Task: estimate the DFT-r2SCAN result for AgBGe2O6 (C2/c, #15).
Answer: single-crystal elastic constant C46 12.1 GPa

Task: estimate the DFT-r2SCAN result for Ba3Sn4Bi (I4/mcm).
Answer: R(450 nm) 45 %, R(550 nm) 46 %, R(633 nm) 47 % and R(650 nm) 48 %

Q: What does DFT-r2SCAN give for IrO4Rh (I4_1md, #109)?
A: The minimum iridium–oxygen bond distance d_min is 1.94 Å and the minimum rhodium–oxygen bond distance d_min is 1.96 Å.

Q: What does DFT-r2SCAN give for NiRh2Zn (I-4m2, #119)?
A: The plasma energy is 3.58 eV, the √⟨v_F²⟩ is 2.71 ×10⁵ m/s, the product of resistivity and mean free path is 12.0 ×10⁻¹⁶ Ω m², the ω_p,min is 2.81 eV, the highest plasma frequency ω_p in any direction is 3.91 eV and the ρ × λ (best axis) is 10.2 ×10⁻¹⁶ Ω m².

Task: estimate the PBEsol+DMFT result for an aluminum-for-manganese substitution (9-fold site) in Ca2Mn2O2SSe (P1, #1) (1 in 8).
Answer: long-time d-shell moment in the paramagnet (maximum over sites) 4.793 Bohr magnetons and maximum instantaneous local moment of a d shell 4.815 Bohr magnetons

Q: What does r2SCAN+rVV10 give for TlNbOBr4 (C2)?
A: The single-crystal elastic constant C11 is 27.4 GPa, the single-crystal elastic constant C12 is 9.7 GPa, the single-crystal elastic constant C13 is 9.3 GPa, the single-crystal elastic constant C22 is 67.7 GPa, the single-crystal elastic constant C23 is 15.8 GPa and the single-crystal elastic constant C33 is 45.9 GPa.

Task: estimate the TM result for Ge2Rh2Sc (I4/mmm, #139).
Answer: electronic DOS in a window of about ±0.4 eV centered on the Fermi energy 0.480 states/eV per atom

Task: estimate the DFT-PBEsol result for CsF6PtRb (P312, #149).
Answer: lowest zone-center optical phonon frequency (negative if imaginary) -41.83 cm^-1, relative permittivity ε_r (electronic contribution, averaged over directions) 2.131, orientationally averaged refractive index in the long-wavelength limit 1.460 and optical birefringence (extraordinary minus ordinary) -0.055

Q: What does DFT-HSE06 give for Cl substituting for O (next to 2 Al) in Ca2MnAlO5 (Ima2) (1 in 20) (remark: doubtful: the cell isn't fully relaxed)?
A: The electronic DOS in a window of about ±0.4 eV centered on the Fermi energy is 0.028 states/eV per atom, the spin polarization ratio near the Fermi energy is 100 %, the net spin magnetization integrated over the cell is 17 Bohr magnetons and the maximum site-projected spin moment is 3.739 Bohr magnetons.

Q: What does DFT-PBEsol give for quartz (O2Si) (P3_221, #154) (+0.5% uniaxial strain along [0001])?
A: The lowest zone-center optical phonon frequency (negative if imaginary) is 118.8 cm^-1, the Tr(κ_L)/3 at 300 K is 4.844 W/m·K, the lattice thermal conductivity perpendicular to the c axis at 300 K is 3.858 W/m·K, the κ_L along the c axis at 300 K is 6.817 W/m·K and the Tr(κ_L)/3 at 300 K with zero isotopic mass variance is 4.854 W/m·K.
Measurements on unstrained O2Si (low quartz, P3121) find a thermal conductivity of 6.5 W/(m K) (single crystal, in the basal plane, 298 K). Measurements on unstrained O2Si (quartz, P3121) find a thermal conductivity of 7.69 W/(m K) and a thermal conductivity of 12 W/(m K) (along c, 323 K).

Task: estimate the DFT-r2SCAN result for Ni2Rh2Zn (C2/m, #12).
Answer: single-crystal elastic constant C46 -15.9 GPa

Q: What does DFT-HSE06 give for ordered Ta0.5Nb0.5C(001) surface (I4_1/amd, #141) (8.9 Å film)?
A: The work function φ is 3.5 eV.

Task: estimate the DFT-r2SCAN result for CdNiPtZn (I-4m2, #119).
Answer: electronic DOS in a window of about ±0.2 eV centered on the Fermi energy 0.327 states/eV per atom, average band velocity magnitude at E_F 8.064 10⁵ m/s, directionally averaged bare plasma frequency 6.545 eV, Drude ħω_p (ab-plane component) 5.793 eV, ω_p ∥ c 7.835 eV and mean ρ_0 × λ over crystal directions 10.24 10⁻¹⁶ Ω m²

Task: estimate the DFT-r2SCAN result for AgPPd5(001) surface (P4/mmm, #123) (outermost layer PdAg, subsurface 2 Pd).
Answer: work function φ 4.6 eV

Task: estimate the MACE-MPA-0 (machine-learned potential) result for Mo4TaTi2W2(100) surface (C2/m, #12) (6.4 Å film).
Answer: specific surface energy 3.0 J/m^2

Task: estimate the r2SCANh result for AgLuTe2 (P3m1, #156).
Answer: high-frequency relative permittivity 7.92, lowest optical phonon frequency ω_opt(Γ) 51 cm^-1 and wavenumber of the highest vibrational mode at the Brillouin zone center with TO–LO splitting 174 cm^-1

Task: estimate the DFT-r2SCAN result for Pt2RhIn (P4/mmm).
Answer: Pt 5d electron count per atom (filled states) 8.9, Pt 5d-band center vs. E_F (occupied states) -3.30 eV, Rh 4d electron count per atom (filled states) 8.3, Rh 4d-band center vs. E_F (occupied states) -2.22 eV, In 5s electron count per atom (filled states) 1.1 and In 5s-band center vs. E_F (occupied states) -6.55 eV

Q: What does DFT-r2SCAN give for Al3Cu2Sr2 (C2/m, #12)?
A: The R(450 nm) is 52 %, the R(550 nm) is 52 %, the R(633 nm) is 54 % and the R(650 nm) is 55 %.

Q: What does r2SCAN+rVV10 give for Cl8H2RbSb (P-1, #2)?
A: The electron effective mass parallel to the layers is 6.5 m_e, the density-of-states mass of conduction electrons is 5.0 m_e, the effective density of states for electrons at T = 300 K is 2.8e+20 cm⁻³, the energy difference between the first and second conduction bands is 3.56 eV, the m_h* is 3.5 m_e and the in-plane m_h* is 5.6 m_e.

Q: What does DFT-r2SCAN give for ZnGeAsP (I212121)?
A: The computed band gap E_g is 1.2 eV.

Q: What does DFT-r2SCAN give for Li7O8RbSi2 (C2/m, #12)?
A: The B_0 is 70 GPa.

Q: What does r2SCAN+U+rVV10 and HSE06 give for Br2Fe2O5Sr3 (I4/mmm, #139)?
A: The high-frequency relative permittivity is 4.23, the lattice contribution to the permittivity ε_latt is 12.1, the optical refractive index is 2.06, the double refraction is 0.071, the sub-gap reflectivity R is 0.119 and the electronic dipole polarizability is 24.5 Å³ per formula unit.

Task: estimate the r2SCAN+rVV10 result for B2BaSe4 (Cccm, #66).
Answer: single-crystal elastic constant C44 17.5 GPa, single-crystal elastic constant C55 10.5 GPa and single-crystal elastic constant C66 22.0 GPa

Q: What does r2SCAN+rVV10 give for La2AgInSe5 (Pnma)?
A: The density-of-states mass of conduction electrons is 0.45 m_e, the effective density of states for electrons at T = 300 K is 7.5e+18 cm⁻³, the energy difference between the first and second conduction bands is 0.00 eV, the m_h* is 1.6 m_e, the m_h* (DOS) is 5.0 m_e and the valence band effective density of states N_v at 300 K is 2.8e+20 cm⁻³.

Q: What does r2SCAN + spin-orbit coupling give for MnPdRhS4 (Imma)?
A: The spin magnetisation is 0.25 T.

Q: What does DFT-r2SCAN give for Ni12Sn3W (P4/mmm, #123)?
A: The L* (CIELAB colour) is 82, the a* value is 1, the yellowness (b*) is 3 and the CIELAB chroma is 3.

Q: What does r2SCAN + spin-orbit coupling give for conduction electrons in α-B3NdO6?
A: The largest ratio of power factor to scattering time at 300 K is 18 ×10¹⁰ W/(m K² s), the largest ratio of power factor to scattering time at 600 K is 29 ×10¹⁰ W/(m K² s) and the largest ratio of power factor to scattering time at 900 K is 34 ×10¹⁰ W/(m K² s).

Q: What does DFT-HSE06 give for a chlorine-for-oxygen substitution in smirnite (Bi2O5Te) (site 4c at 0.21 0.25 0.35)?
A: The trap level E_t − E_v (-/+) is 2.89 eV and the trap depth E_c − E_t (-/+) is 0.25 eV.

Task: estimate the r2SCAN + spin-orbit coupling result for hole carriers in half-Heusler PtSbY (remark: The undoped crystal's own electrons and holes change the coefficient by 10 μV/K or more up to 10¹⁸ per cm³ at 600 K and up to 10¹⁹ at 900 K, and the second set's often at heavier doping and lower temperature too. Those values hang on the gap, and on giving electrons and holes the same relaxation time. HSE06 gives these bands a gap of 0.58 eV).
Answer: Seebeck coefficient at 600 K and a carrier concentration of 1e+18 cm⁻³ 232 uV/K, Seebeck coefficient at 600 K and a carrier concentration of 1e+19 cm⁻³ 257 uV/K and Seebeck coefficient at 600 K and a carrier concentration of 1e+20 cm⁻³ 108 uV/K

Q: What does r2SCAN+rVV10 give for RhSiSr (P4/nmm, #129)?
A: The single-crystal elastic constant C11 is 141 GPa, the single-crystal elastic constant C12 is 52.0 GPa, the single-crystal elastic constant C13 is 19.7 GPa, the single-crystal elastic constant C33 is 31.1 GPa, the single-crystal elastic constant C44 is 23.3 GPa and the single-crystal elastic constant C66 is 77.2 GPa.

Q: What does r2SCAN+U give for O2PdTi (Pmma, #51) (remark: the magnetic order is undecided)?
A: The net magnetic moment μ is 0.0 μB per atom.

Task: estimate the DFT-r2SCAN result for AgO3P (Pnma, #62).
Answer: electron band mass 0.59 m_e